First-principles data

At the r2SCAN level, Nb3PN [Cmcm] shows a minimum Nb–N interatomic distance of 2.13 Å and a minimum Nb–P interatomic distance of 2.49 Å.
According to r2SCAN, AgSO3F [P21] has an elastic stiffness C11 of 66.0 GPa, an elastic stiffness C12 of 40.7 GPa, an elastic stiffness C13 of 22.3 GPa, an elastic stiffness C22 of 62.0 GPa, an elastic stiffness C23 of 23.2 GPa and an elastic stiffness C33 of 27.8 GPa.
At the HSE06 level, BaCe2O4 [Pnma] shows a calculated smallest direct band-gap energy E_g,dir of 2.08 eV.
At the r²SCAN+U level, V3Si2O8 [Pc] shows a volume of 10.1 A^3/atom.